DFT results

C15 TmPt2 was studied in OFR2, where its volume of the unit cell equals 430.3 Å³ and its number of formula units Z equals 8.
Within r²SCAN, Ba3SrSi8 in R32 is found to have a volume of the unit cell (hexagonal axes) of 897.4 Å³, a number of formula units Z of 3 and a volume per atom of 24.93 Å³.
Within PET-MAD-S 1.6+D3(BJ) (machine-learned potential), monoclinic Hg3SeTe2 in Cc is found to have a volume of the unit cell of 789.9 Å³, a number of formula units Z of 4 and a volume per atom of 32.91 Å³.
Within vdW-DF3-opt1, ScNiC2 in P4/nmm is found to have a volume of the unit cell (8 atoms) of 80.30 Å³.